Calculated properties

formula & symmetry & system & method & result \\
\hline
AlZr3N5 & Pnma & - & DFT-r2SCAN & ρ 5.35 g/cm^3; energy above the convex hull of competing phases 60 meV atom⁻¹; energy of cohesion 6.66 eV atom⁻¹ \\
KTi2BiTe & I4mm & - & DFT-r2SCAN & ρ 5.21 g/cm^3; energy above the convex hull of competing phases 107 meV atom⁻¹; energy of cohesion 3.52 eV atom⁻¹; electronic density of states at the Fermi level N(E$_F$) 0.29 per eV per atom \\
HgPb3Se3Te & R3m & at 2 GPa & DFT-r2SCAN & ρ 8.960 g/cm^3; average nearest-neighbor distance ⟨d$_{NN}$⟩ 2.822 angstrom; d$_{min}$(Pb–first shell) 2.968 angstrom; longest Pb bond length in the first coordination shell 3.515 angstrom; relative change in volume ΔV/V$_0$ -15.05 % \\
Bi$_2$SnPd$_2$ & P2$_1$/m, monoclinic & - & r2SCAN+rVV10 & ρ 11.01 g/cm^3; energy above the convex hull of competing phases 20 meV atom⁻¹; energy of cohesion 3.82 eV atom⁻¹; electronic density of states at the Fermi level N(E$_F$) 0.35 per eV per atom \\
Hg3GeTe5 & C2221 & - & r2SCAN+rVV10 & ρ 7.09 g/cm^3; energy above the convex hull of competing phases 22 meV atom⁻¹; energy of cohesion 2.20 eV atom⁻¹ \\
SnZnPb$_3$S$_5$ & R3m, rhombohedral & - & DFT-HSE06 & ρ 6.503 g/cm^3; average nearest-neighbor distance ⟨d$_{NN}$⟩ 2.717 angstrom; a-axis lattice constant 4.032 angstrom; c 52.57 angstrom; ⟨d⟩ from the Zn site to its 6 NNs 2.733 angstrom \\
Ac6NpO12 & R-3 & - & DFT-r2SCAN & ρ 8.58 g/cm^3; energy above the convex hull of competing phases -67 meV atom⁻¹; energy of cohesion 6.75 eV atom⁻¹ \\
Y2MgGeO6 & R-3 & - & DFT-r2SCAN & ρ 5.63 g/cm^3 \\